Calculated properties

Q: What does r2SCAN+rVV10 give for Co1 Cs1 Se3 Y1 [No. 63]?
A: The electron effective mass mn* (density of states) is 5.9 m_0, the effective density of states in the conduction band at room temperature is 3.6e+20 cm^-3, the energy separation to the next conduction band of the same spin is 0.00 eV, the mh* is 1.0 m_0, the hole DOS mass mdh is 2.6 m_0 and the Nv at room temperature is 1.1e+20 cm^-3.

Task: estimate the r2SCAN+rVV10 result for orthorhombic BaCl₂ (001) grown on monoclinic Lu₂SiO₅ (111̄).
Answer: work per unit area to separate the interface into two free surfaces 0.82 J m-2, shortest interfacial contact distance 2.55 Å and interface dipole 0.02 eV

Task: estimate the r2SCAN+rVV10 result for orthorhombic Ba₂PdF₆ (100) grown on hexagonal BaAgP (101̄0).
Answer: work per unit area to separate the interface into two free surfaces 1.25 J m-2 and shortest interfacial contact distance 2.57 Å

Q: What does r2SCAN+rVV10 give for Bi2 Cr1 Se6 Tl3 [No. 12]?
A: The total magnetic moment per atom is 0.25 Bohr magnetons per atom.